DFT results

crystal; space group; theory; remark; ratio of bulk modulus to shear modulus; longitudinal speed of sound [km/s]; transverse speed of sound [km/s]; average acoustic velocity [km/s]; T_D [K]; amorphous limit of the lattice thermal conductivity [W m⁻¹ K⁻¹]; measured
orthorhombic K2Hg3Sn2S8; Aea2; r2SCAN+rVV10; -; 1.96; 2.73; 1.50; 1.67; 166; 0.35; -
monoclinic Ca2ScRhO6; P21/c; r2SCAN meta-GGA; -; 2.10; 7.74; 4.18; 4.66; 610; 1.7; -
Y2GaS; R-3m; r2SCAN meta-GGA; metallic, and in good metals electrons carry most of the heat; 1.72; 5.25; 3.00; 3.34; 348; 0.77; -
tetragonal SrMnSn; P4/nmm; r2SCAN meta-GGA; -; 1.40; 4.01; 2.43; 2.68; 263; 0.53; -
orthorhombic HfZrGa; Fmmm; r2SCAN meta-GGA; metallic, and in good metals electrons carry most of the heat; 1.80; 4.68; 2.64; 2.94; 323; 0.75; -
tetragonal NiAu2Zn5; I4/mmm; r2SCAN meta-GGA; metallic, and in good metals electrons carry most of the heat; 4.76; 3.81; 1.54; 1.75; 215; 0.66; -
rhombohedral Hf2Ni3Sn2; R3m; r2SCAN meta-GGA; metallic, and in good metals electrons carry most of the heat; 2.63; 4.54; 2.28; 2.56; 298; 0.78; -
α-MoB2; P6/mmm; r2SCAN meta-GGA; metallic, and in good metals electrons carry most of the heat; 1.83; 8.54; 4.80; 5.34; 772; 2.4; MoB2 (phase not stated): Debye temperature = 534 K (calorimetric, low temperature, acoustic modes only convention, low-temperature heat capacity)
AgZnGaF6; P-31c; r2SCAN meta-GGA; -; 3.38; 4.06; 1.87; 2.11; 263; 0.76; -
orthorhombic Pt3V2Se8; Pbam; r2SCAN meta-GGA; -; 1.90; 2.76; 1.53; 1.71; 181; 0.41; -
tetragonal Sc2CoCu2; I4/mmm; r2SCAN meta-GGA; metallic, and in good metals electrons carry most of the heat; 1.91; 5.49; 3.05; 3.40; 409; 1.1; -
hexagonal CaZr2Zn6; P6/mmm; r2SCAN meta-GGA; metallic, and in good metals electrons carry most of the heat; 1.54; 5.11; 3.01; 3.34; 380; 0.91; -
orthorhombic Sc3Mg2Ag3; Immm; r2SCAN meta-GGA; metallic, and in good metals electrons carry most of the heat; 2.32; 4.62; 2.42; 2.70; 294; 0.70; -
BaPt2Al9; I41/amd; r2SCAN meta-GGA; metallic, and in good metals electrons carry most of the heat; 1.78; 5.21; 2.95; 3.28; 375; 0.91; -
MgMn3C; P4mm; r2SCAN meta-GGA; metallic, and in good metals electrons carry most of the heat; 1.28; 6.20; 3.83; 4.23; 530; 1.4; -
orthorhombic Y3Ag3Al8; Immm; r2SCAN meta-GGA; metallic, and in good metals electrons carry most of the heat; 1.62; 5.71; 3.33; 3.69; 409; 0.96; -